formula & space group & system & method & remark & result \\
\hline
perovskite LaRhO3 & - & rhodium interstitial (Rh_i) & r²SCAN with HSE06 band edges & - & (+/0) charge transition level above the VBM 1.23 eV; (+/0) charge transition level below the CBM 0.91 eV \\
Ba2CaSeO6 & Fm-3m & (100) surface plane, top layer CaSeO4, then O, from the bulk band edges & DFT-r2SCAN & - & CBM depth below vacuum 2.64 eV \\
LaFe2Al & Pmma & - & DFT-r2SCAN & - & ρλ along the worst axis 77.2 ×10⁻¹⁶ Ω m² \\
Be2PoTe & I-42d & - & HSE06+D3 & - & calculated lowest direct bandgap 2.23 eV; calculated band-gap energy (incl. SOC) 1.61 eV; theoretical density 6.58 g/cc; formation energy with respect to competing phases 2 meV/atom \\
La4YSn3 & I4/mcm & - & DFT-r2SCAN & - & local magnetic moment on La 0.12 μ_B; local magnetic moment on Y 0.33 μ_B \\
La3Ni4P4O2 & I4/mmm & (001) surface, ending in La over 2 O and, on the other side, ending in P over 2 Ni & DFT-r2SCAN & - & average isotropic surface stress (positive = tensile) -0.2 N/m \\
CaCuGaGe2 & I-4m2 & - & DFT-r2SCAN & - & Ge 4s orbital occupancy per atom 1.4; EF-referenced center of mass of the occupied Ge 4s partial DOS -9.55 eV; Ge 4p orbital occupancy per atom 3.3; EF-referenced center of mass of the occupied Ge 4p partial DOS -3.83 eV \\
MgTaRh2 & I4/mmm & (100) surface plane, film thickness 8.4 Å & DFT-HSE06 & - & calculated band gap 0.00 eV \\
YPtGe & Pnma & - & DFT-r2SCAN & - & E_form -1.23 eV atom⁻¹ \\
CsRbK2Sr4Bi4 & I4mm & biaxially strained by -0.8% in the (001) plane & DFT-PBEsol & doubtful & reciprocal of the direction-averaged inverse hole effective mass 0.745 m0 \\
Sr4Rh & Cmce & - & r²SCAN+rVV10 & - & unscreened plasma frequency 2.56 eV; root mean square (RMS) electron velocity on the Fermi surface 3.99 ×10⁵ m/s; bulk resistivity × electron mean free path 30.8 ×10⁻¹⁶ Ω m²; minimum plasma frequency 2.48 eV; largest principal plasma frequency 2.65 eV; resistivity scaling figure of merit ρλ for the best axis 29.5 ×10⁻¹⁶ Ω m² \\
KAlSe2 & I-42d & - & MS2 & - & electron effective mass 0.28 m0 \\
NdPaC2 & R-3m & (10-17) surface plane & DFT-r2SCAN & - & workfunction 2.29 eV \\
BiAlTeO6 & P-31c & - & DFT-r2SCAN & - & largest phonon frequency in the Brillouin zone 760 cm⁻¹; phonon band center 395 cm⁻¹; θD (from mean phonon frequency) 757 K; widest gap in the phonon density of states 13 cm⁻¹; zero-point vibrational energy (ZPVE) 73.4 meV/atom; specific heat at constant volume at 298 K 0.354 J/(g K) \\
BaZrSe3 & C2221 & - & DFT-HSE06 & - & calculated band gap 0.13 eV \\
Sr2NiReO6 & I4/m & (110) surface, ending in O over NiReO2 and, on the other side, ending in Sr2O2 over O & DFT-r2SCAN & - & surface energy γ̄ (mean of top and bottom surfaces) 1.27 J/m^2; average isotropic surface stress (positive = tensile) 2.0 N/m \\